DFT results

compound & symmetry & theory & remark & result \\
\hline
CaAg2O4 & I41/a & r2SCAN+U & - & elongation of the equilibrium shape 1.12; flatness of the equilibrium shape 1; mean surface energy of the equilibrium shape 1.26 J/m²; formation energy of a 5 nm particle -1.067 eV per atom; sphericity of the equilibrium shape 0.92; share of the equilibrium shape on {001} 7.7 % \\
ZnBeGe$_{2}$As$_{4}$ & I$\bar{4}$2m, no. 121 & r²SCAN & - & elongation of the equilibrium shape 1; flatness of the equilibrium shape 1; share of the equilibrium shape on its main form of face 50 %; mean surface energy of the equilibrium shape 0.82 J/m²; formation energy of a 5 nm particle -0.086 eV per atom; sphericity of the equilibrium shape 0.95 \\
Ca2B2O5 & P212121 & r²SCAN & - & elongation of the equilibrium shape 1.363; flatness of the equilibrium shape 1.67; share of the equilibrium shape on its main form of face 32 %; mean surface energy of the equilibrium shape 0.95 J/m²; formation energy of a 5 nm particle -2.967 eV per atom; sphericity of the equilibrium shape 0.86 \\
Rb$_{2}$TeS & R3m, no. 160 & r2SCAN+rVV10 & with most of the surface rearranged & elongation of the equilibrium shape 1 \\
YEu & R3m, no. 160 & r²SCAN & - & elongation of the equilibrium shape 1; flatness of the equilibrium shape 1.22; share of the equilibrium shape on its main form of face 25 %; mean surface energy of the equilibrium shape 0.722 J/m²; formation energy of a 5 nm particle 0.246 eV per atom; sphericity of the equilibrium shape 0.94 \\
Ti$_{4}$CrS$_{8}$ & C2/m, no. 12 & r²SCAN & - & elongation of the equilibrium shape 1.13; flatness of the equilibrium shape 1.029; share of the equilibrium shape on its main form of face 57 %; mean surface energy of the equilibrium shape 0.49 J/m²; formation energy of a 5 nm particle -1.423 eV per atom; sphericity of the equilibrium shape 0.86 \\
Ir$_{3}$TaMg$_{2}$ & Cmmm, no. 65 & r²SCAN & - & elongation of the equilibrium shape 1.03; flatness of the equilibrium shape 1.06; mean surface energy of the equilibrium shape 2.199 J/m²; formation energy of a 5 nm particle -0.383 eV per atom; sphericity of the equilibrium shape 0.94 \\
Sn$_{5}$Cu$_{6}$Ca$_{3}$ & Immm, no. 71 & r2SCAN+rVV10 & - & elongation of the equilibrium shape 1.1; flatness of the equilibrium shape 1.094; share of the equilibrium shape on its main form of face 20 %; mean surface energy of the equilibrium shape 1.05 J/m²; formation energy of a 5 nm particle -0.193 eV per atom; sphericity of the equilibrium shape 0.96 \\